Computed values

tetragonal Ti2Ni2Cu2InGa [P-4m2, No. 115] was studied in DFT-r2SCAN, where its resistivity times mean free path along worst axis equals 20.2 ×10⁻¹⁶ Ω m².
rhombohedral RbAuF6 [R-3, No. 148] was studied in DFT-r2SCAN, where its mean phonon frequency (Rb) equals 74 cm-1, its mean phonon frequency (Au) equals 191 cm-1 and its mean phonon frequency (F) equals 315 cm-1.
Within DFT-r2SCAN, orthorhombic Ag2BiAlS4 [Pmn2_1, No. 31] is found to have a spontaneous polarisation of 52.8 μC/cm², a switching barrier upper bound of 87.8 meV/atom, a polar well depth upper bound of 87.8 meV/atom, an ideal switching field upper bound of 23.4 MV/cm and a non-polar reference's energy above the crystal of 87.8 meV/atom.
The (10-11) facet of corundum-type Mg4Ta2O9 (top layer O (out of 3 O), then Mg (out of Mg2Ta), O (out of 3 O), 2 O (out of 3 O), MgTa (out of Mg2Ta), 2 O (out of 3 O) and Mg2Ta, from the bulk band edges) was studied in DFT-r2SCAN, where its surface ionization energy equals 7.14 eV.
A substitutional lithium impurity at the strontium site (Li_{Sr}) in orthorhombic SrCa(CO3)2 [Pmc2_1, No. 26] was studied in r2SCAN with HSE06 band edges (remark: further charges may be stable), where its transition level above valence band (0/-1) equals 1.90 eV and its transition level below conduction band (0/-1) equals 4.89 eV.
Within DFT-r2SCAN, monoclinic Ca2TiTaN4 [P2/m, No. 10] is found to have a states at the Fermi level per eV per atom of its element (Ca 3d) of 0.15, a states at the Fermi level per eV per atom of its element (Ti 3d) of 0.70, a states at the Fermi level per eV per atom of its element (Ta 5d) of 0.45 and a states at the Fermi level per eV per atom of its element (N 2p) of 0.080.
Ni12B5As [Immm] was studied in DFT-r2SCAN, where its states at the Fermi level equals 0.52 per eV per atom.
Within DFT-r2SCAN, margarite (CaAl4Si2O10(OH)2) is found to have a field gradient Vzz (Ca) of -0.84 ×10²¹ V/m², a field gradient's asymmetry (Ca) of 0.72, a quadrupole coupling size (Ca) of 0.829 MHz and a highest NQR line (Ca) of 0.168 MHz.
orthorhombic Li4CuPBrCl [Imm2, No. 44] was studied in r2SCAN+D3(BJ), where its hole mass (harmonic mean over directions) equals 0.841 m_e.
hexagonal Sr5V3O12F [P6_3/m, No. 176] was studied in r2SCAN shifted to the HSE06 gap, where its onset of direct absorption at 1 per μm equals 5.69 eV, its computed onset above band gap equals 0.02 eV, its onset of direct absorption at 10 per μm equals 5.77 eV, its direct absorption at 589 nm equals 0.00 per μm and its efficiency of an ideal solar cell 0.5 μm thick by direct absorption equals 0.0 %.
Within DFT-r2SCAN, Nb4InC2N [P-6m2] is found to have an interband ε2 (3 eV) of 17 and an interband ε2 (5 eV) of 12.
Within r2SCAN shifted to the HSE06 gap, trigonal K3NaBe2F8 [P-3m1, No. 164] is found to have a refractive index at long wavelengths of 1.37, an electronic permittivity of 1.88, a refractive index at 589 nm of 1.37, a birefringence at long wavelengths of 0.005, a birefringence at 589 nm of 0.005 and a Abbe number of 130.
TiNb5NiPt [Pmm2] (-0.75% biaxial strain in the (100) plane) was studied in DFT-r2SCAN, where its volume equals 16.4 Å³/atom.
orthorhombic KAg2F3 [Cmc2_1, No. 36] was studied in DFT-r2SCAN, where its electrons per atom (filled shells, K 3p) equals 6.0, its band centre from the valence band top (filled shells, K 3p) equals -11.75 eV, its electrons per atom (filled shells, Ag 4d) equals 9.9, its band centre from the valence band top (filled shells, Ag 4d) equals -1.58 eV, its electrons per atom (filled shells, F 2p) equals 5.7 and its band centre from the valence band top (filled shells, F 2p) equals -3.39 eV.
monoclinic LiSb3O8 [P2_1/c, No. 14] was studied in DFT-r2SCAN, where its electron Frohlich coupling equals 1.34, its electron polaron binding equals 99 meV, its electron polaron mass equals 0.44 m_e, its hole Frohlich coupling equals 2.92, its hole polaron binding equals 221 meV and its hole polaron mass equals 3.1 m_e.
monoclinic KHS3 [P2_1, No. 4] was studied in DFT-r2SCAN, where its electrons per atom (filled shells, K 3p) equals 6.0, its band centre from the valence band top (filled shells, K 3p) equals -13.69 eV, its electrons per atom (filled shells, H 1s) equals 0.6, its band centre from the valence band top (filled shells, H 1s) equals -6.41 eV, its electrons per atom (filled shells, S 3p) equals 4.4 and its band centre from the valence band top (filled shells, S 3p) equals -3.46 eV.
Within DFT-r2SCAN, cubic Ni5GaSe8 [F-43m, No. 216] is found to have a field gradient Vzz (Ga) of 0.00 ×10²¹ V/m².
orthorhombic Hf6Fe5Co [Immm, No. 71] was studied in DFT-r2SCAN, where its field gradient Vzz (Co) equals -0.71 ×10²¹ V/m², its field gradient's asymmetry (Co) equals 0.26, its quadrupole coupling size (Co) equals 7.24 MHz and its highest NQR line (Co) equals 1.54 MHz.
Within DFT-r2SCAN, orthorhombic Sr2Pd3 [Immm, No. 71] is found to have a formation energy of -0.62 eV/atom.
orthorhombic RbMnAuTe2 [Cmme, No. 67] was studied in r2SCAN+rVV10, where its nearest neighbours (Au–Te) equals 2.59 Å, its nearest neighbours (Mn–Te) equals 2.74 Å and its nearest neighbours (Rb–Te) equals 3.79 Å.
orthorhombic KPu2Br5 [Immm, No. 71] was studied in r2SCAN+rVV10, where its distance to the next valence band of its spin equals 0.00 eV.
Within r2SCAN+U+rVV10, trigonal TlNpVBr6 [P-31c, No. 163] is found to have a sizes of spin moments (with spin-orbit coupling, Np) of 3.63 μB and a sizes of spin moments (with spin-orbit coupling, V) of 2.58 μB.
Within DFT (LDA), a substitutional molybdenum impurity at the titanium site (Mo_{Ti}) in cubic SrTiO3 (1 of 8 replaced) (remark: doubtful: the moment doesn't fit the electron count, so bands are partly filled on this k-mesh) is found to have a net spin moment of the cell of 1.33 μB and a largest spin moment on one atom of 0.598 μB.
Within r2SCAN+rVV10, Pd(NH3)4Cl2·4NH3 [P21/c] is found to have an electron effective mass of 8.40 m_e.